Within r²SCAN, Ga2Ir3Ge5 [I4/mmm] is found to have a magnetic moment per atom of 0.0 μB per atom.